First-principles data

AgYTe2 (P-3m1, no. 164) by SCAN => unit-cell volume 113.9 Å³, number of formula units Z 1, volume per atom 28.47 Å³
P4Se4Br3Cl (Cm, no. 8) by PET-MAD-S 1.6+D3(BJ) (machine-learned potential) => unit-cell volume 606.6 Å³, number of formula units Z 2, volume per atom 25.28 Å³
full-Heusler Ga2IrLi by LDA => unit-cell volume 214.0 Å³, number of atoms in the cell 16, volume per atom 13.38 Å³
rock-salt NaBr (Fm-3m) by GGA-PBEsol => unit-cell volume 208.3 Å³, number of atoms in the cell 8
Nb2TaTi (F-43m, no. 216) by rVV10 => unit-cell volume (Z = 4) 291.1 Å³, volume per atom 18.19 Å³
InCd2Lu (P4/mmm, no. 123) by GGA-PBEsol => unit-cell volume 88.44 Å³, number of formula units Z 1, volume per atom 22.11 Å³
ZnCaN (P4/nmm, no. 129) by r2SCAN+rVV10 => unit-cell volume (Z = 2) 92.58 Å³
Sn2NiTe3 (P21/m, no. 11) by r2SCAN+rVV10 => unit-cell volume (48 atoms) 1330 Å³, volume per atom 27.71 Å³
face-centered cubic palladium by GGA-PBE => unit-cell volume (4 atoms) 61.51 Å³
Sr2STe (R3m) by LDA => unit-cell volume (hexagonal axes) 362.9 Å³, number of formula units Z 3
Ba2PdMoTe4 (P63/m) by r²SCAN => unit-cell volume 1691 Å³, number of atoms in the cell 48
In2PtBa (P21/m, no. 11) by SevenNet-l3i5 (machine-learned potential) => unit-cell volume 225.1 Å³, number of atoms in the cell 8, volume per atom 28.14 Å³
CuAu-type InMg by r2SCAN+rVV10 => unit-cell volume 44.78 Å³, number of atoms in the cell 2
VZrC2 (R-3m, no. 166) by r²SCAN => unit-cell volume (hexagonal axes) 130.7 Å³, number of atoms in the cell 12
Ga4Te2SeS (Pm) by PBE+D3(BJ) => unit-cell volume 211.7 Å³, number of formula units Z 1, volume per atom 26.46 Å³
NpH3F9 (Cc, no. 9) by r2SCAN+rVV10 => unit-cell volume (Z = 4) 733.7 Å³, volume per atom 14.11 Å³